According to r²SCAN+U, V2O3 (vanadium(III) oxide) [C2/c] has a unit cell volume of 202.8 Å³, a number of atoms in the cell of 20 and a volume per atom of 10.14 Å³.
At the r²SCAN+rVV10 level, CaHf(BO3)2 [R-3] shows a unit cell volume (hexagonal axes, 30 atoms) of 333.6 Å³ and a volume per atom of 11.12 Å³.
According to r2SCAN meta-GGA, Pb2NbSnO6 [P4/mmm] has a unit cell volume of 135.9 Å³ and a number of formula units Z of 1.
At the DFT (PBEsol) level, Na9PTe3 [Pm-3m] shows a unit cell volume of 368.6 Å³ and a number of formula units Z of 1.
According to r2SCAN meta-GGA, Mg4IrSn [P-1] has a unit cell volume (12 atoms) of 263.5 Å³.
At the MACE-MPA-0 (machine-learned potential) level, Zr2CoN2 [I4/mmm] shows a unit cell volume (10 atoms) of 122.2 Å³.
At the optB88-vdW level, In5PAs4 [Imm2] shows a unit cell volume (20 atoms) of 587.1 Å³.
At the vdW-DF2 level, Ni2GaAl [P63/mmc] shows a unit cell volume (8 atoms) of 112.1 Å³.
At the r2SCAN meta-GGA level, AcTiO3 [R-3c] shows a unit cell volume (hexagonal axes, 30 atoms) of 387.3 Å³ and a volume per atom of 12.91 Å³.
At the PET-OMat-S (machine-learned potential) level, TiW3Si8 [Immm] shows a unit cell volume of 330.0 Å³, a number of atoms in the cell of 24 and a volume per atom of 13.75 Å³.
According to MACE-MPA-0 (machine-learned potential), Sc3Si2N3O4 [I-4m2] has a unit cell volume of 234.7 Å³ and a number of atoms in the cell of 24.
At the r²SCAN+rVV10 level, CsGdCl4 [P-1] shows a unit cell volume of 361.3 Å³ and a number of atoms in the cell of 12.
At the r2SCAN meta-GGA level, Mn3As2 [P-4m2] shows a unit cell volume (5 atoms) of 87.45 Å³.
At the HSE06 hybrid DFT level, BCN [Cc] shows a unit cell volume of 517.9 Å³ and a number of formula units Z of 16.
At the r²SCANh level, BiMg2VO6 [Pnma] shows a unit cell volume (Z = 4) of 524.0 Å³.
According to r2SCAN meta-GGA, Fe8Ni [I4/mmm] has a unit cell volume (Z = 2) of 209.2 Å³.
According to r²SCAN+rVV10, RbGa2Al5O2N6 [Cmc21] has a unit cell volume of 745.6 Å³, a number of formula units Z of 4 and a volume per atom of 11.65 Å³.
According to DFT (PBEsol), GaAuBi2 [R3m] has a unit cell volume (hexagonal axes, 12 atoms) of 379.3 Å³.
At the r2SCAN meta-GGA level, MnMoO4 (manganese molybdate) [I41/a] shows a unit cell volume of 271.4 Å³, a number of formula units Z of 4 and a volume per atom of 11.31 Å³.
According to PET-OMat-S (machine-learned potential), zinc-blende GaSb [F-43m] has a unit cell volume (Z = 4) of 240.1 Å³.
At the r2SCAN meta-GGA level, CaZnSi [P-6m2] shows a unit cell volume of 190.9 Å³ and a number of formula units Z of 3.
According to EAM (force field), MgAgCu2 [I-4m2] has a unit cell volume (8 atoms) of 127.8 Å³.
At the B3LYP level, cotunnite (PbCl2) [Pnma] shows a unit cell volume (Z = 4) of 364.1 Å³.
According to DFT-LDA, orthorhombic-I ZrO2 [Pbca] has a unit cell volume of 274.3 Å³ and a number of atoms in the cell of 24.
At the r2SCAN meta-GGA level, Ni2RhP [I-42m] shows a unit cell volume (32 atoms) of 373.8 Å³.
At the SevenNet-0+D3(BJ) (machine-learned potential) level, ScTaO4 (scandium tantalate) [Pmn21] shows a unit cell volume (12 atoms) of 237.5 Å³ and a volume per atom of 19.79 Å³.
According to r2SCAN meta-GGA, Ca2ScPt2 [C2/c] has a unit cell volume of 482.4 Å³ and a number of formula units Z of 4.
According to r2SCAN meta-GGA, Nb2Mo2CN2 [Imm2] has a unit cell volume of 161.5 Å³ and a number of atoms in the cell of 14.
According to r2SCAN meta-GGA, TiWTa4Al18 [Cmmm] has a unit cell volume (48 atoms) of 742.7 Å³ and a volume per atom of 15.47 Å³.
According to DFT (PBEsol), ZrCo2 [Fd-3m] has a unit cell volume (24 atoms) of 314.8 Å³.
At the HSE06+D3 level, NHCl4 [P-1] shows a unit cell volume (12 atoms) of 260.2 Å³.
According to MACE-MPA-0 (machine-learned potential), WVMoCr [P4mm] has a unit cell volume of 57.24 Å³ and a number of formula units Z of 1.